{"formula": "YScIn2N4", "sg": "Cmmm", "xc": "HSE06", "formation energy [eV/atom]": -0.8}
{"formula": "Zn2SnSiAs4", "sg": "I-4", "case": "Ni at the Sn position", "xc": "r²SCAN with HSE06 band edges", "remark": "further charges may be stable", "unpaired electron count at charge +2": 0.00, "unpaired electron count at charge +1": 1, "unpaired electron count at charge -2": 2}
{"formula": "FeNi", "sg": "P63/mmc", "xc": "r2SCAN", "density of electronic states at εF [per eV per atom]": 0.93}
{"formula": "GaV4N2S", "sg": "P-6m2", "xc": "r2SCAN", "average Bader volume per Ga atom [Å³]": 20.0, "average Bader volume per V atom [Å³]": 9.2, "average Bader volume per N atom [Å³]": 10.4, "average Bader volume per S atom [Å³]": 17.5}
{"formula": "La3Pd4", "sg": "R-3", "case": "(11-20) surface, ending in 2 Pd over La", "xc": "r2SCAN", "work function φ [eV]": 3.7}
{"formula": "VCrGa", "sg": "I4mm", "xc": "r2SCAN", "mean combined spin moment of each V atom and the polarization it induces [μB]": 1.98, "mean combined spin moment of each Cr atom and the polarization it induces [μB]": 1.98}
{"formula": "Ti7MnGe4", "sg": "C2/m", "case": "+0.8% biaxial strain parallel to (001)", "xc": "PBEsol", "unit-cell edge length a [Å]": 5.119, "unit cell dimension b [Å]": 14.20, "c-axis length [Å]": 5.073, "density ρ [g cm⁻³]": 6.155, "average nearest-neighbour interatomic distance [Å]": 2.557, "distance from manganese to the closest atom in its first coordination shell [Å]": 2.531}
{"formula": "Na3FeS3", "sg": "P21/c", "xc": "r2SCAN", "energy above hull (E_hull) [meV atom⁻¹]": 0.0, "atomization energy per atom [eV/atom]": 3.51, "density ρ [g cm⁻³]": 2.40}
{"formula": "3C-SiC", "sg": "F-43m", "case": "Al–N defect pair (Al(Si)–N(C))", "xc": "HSE06", "total magnetization for charge state q = 0 [μB]": 0}
{"formula": "Zr5Al", "sg": "Cm", "xc": "r2SCAN", "density of electronic states at εF [per eV per atom]": 0.83}
{"formula": "ordered Ga0.5Al0.5P", "sg": "P-4m2", "case": "P vacancy", "xc": "r²SCAN with HSE06 band edges", "remark": "further charges may be stable", "ZPL (h⁺ capture at q = 0) [eV]": 1.47, "reorganisation energy λ for hole capture by a centre of charge 0 [eV]": 0.41, "average vibrational quantum for hole capture by a center of charge 0 [meV]": 26, "lower bound on the Huang–Rhys factor S for hole capture in charge state 0": 16.2, "ΔEb (classical, nonradiative hole capture, q = 0) [eV]": 0.68, "peak emission energy Eem for hole capture at charge 0 (if radiative) [eV]": 1.06}
{"formula": "CrNi2Pd", "sg": "P4/mmm", "xc": "r²SCAN+SOC", "m_orb(Ni) for M ∥ c [μB]": 0.027, "m_orb(Pd) for M ∥ c [μB]": 0.008, "nickel orbital moment m_orb for S ∥ a [μB]": 0.023, "palladium orbital moment m_orb for S ∥ a [μB]": 0.007}
{"formula": "K2Cu2SeTe", "sg": "P-6m2", "xc": "PBEsol", "elastic stiffness constant C44 [GPa]": 14.99, "ν_VRH": 0.250, "speed of sound (longitudinal, polycrystalline) [km/s]": 3.826, "polycrystalline transverse sound velocity [km/s]": 2.209, "elastic Debye temperature θD [K]": 246.8}
{"formula": "MgPd2PtO6", "sg": "Cmmm", "case": "for T = 300 K", "xc": "r2SCAN", "lattice thermal conductivity along the a axis [W/(m K)]": 28, "lattice thermal conductivity along the b axis [W/(m K)]": 21, "κph ∥ c [W/(m K)]": 27}
{"formula": "Ba3AgGa", "sg": "C2/m", "xc": "r2SCAN", "calculated VBM–CBM gap [eV]": 0.0}
{"formula": "AgCuAl2S4", "sg": "I-42m", "case": "Ag vacancy", "xc": "HSE06", "(0/−1) level relative to the valence band maximum [eV]": 0.25, "(0/−1) level's depth below the conduction band minimum [eV]": 2.33}